DFT results

At the r2SCAN level, Hf₂InN (R3m) shows a computed electronic band gap E_g with SOC included of 0.00 eV. At the r2SCAN level, Ru₄C (R-3m) shows a volumetric mass density of 11.53 g/cc, an energy relative to competing phases of 90 meV atom⁻¹, a cohesive energy of 6.47 eV per atom and a total DOS at the Fermi energy of 0.61 per eV per atom.